When monoclinic Ba2Ca2Zn2AsPBi2 (space group #8) is calculated with r2SCAN, the unit-cell volume is 590.3 Å³ and the number of formula units Z is 2. We ran r2SCAN on orthorhombic copper aluminum disulfide (CuAlS2) (space group #21) and found that its unit-cell volume (24 atoms) is 448.3 Å³ and its volume per atom is 18.68 Å³. When cubic strontium titanate is calculated with optB88-vdW, the unit-cell volume (Z = 1) is 60.88 Å³ and the volume per atom is 12.18 Å³. We ran r2SCAN on hexagonal potassium ruthenate (K2RuO4) (space group #189) and found that its unit-cell volume (7 atoms) is 109.5 Å³.